crystal, system, theory, remark, result
BN, "diffusion of interstitial bromine, zinc-blende, singly negative", RPA+ on r²SCAN's orbitals, this method missed its lab check, migration barrier (in all three dimensions) 4.03 eV
ZrSiO4, "diffusion of interstitial fluorine, zircon-type, singly positive", RPA+ on HSE06's orbitals, At the highest saddle the closed shell isn't the lowest electronic state; this method missed its lab check, migration barrier (along [0 1 0]) 1.93 eV